Calculations on InIr₈La₃ (R3m, No. 160) with r2SCAN meta-GGA yield a calculated Eg (with SOC) of 0.00 eV. With r2SCAN meta-GGA, we obtain for Au₂CuIn (I4̄m2, No. 119) a calculated Eg (with SOC) of 0.00 eV. With r2SCAN meta-GGA, we obtain for NTa₈ (P4₂/mnm, No. 136) a calculated Eg (with SOC) of 0.00 eV. With HSE06 hybrid DFT, we obtain for AgTaTe₄ (P1̄, No. 2) a calculated Eg (with SOC) of 0.00 eV.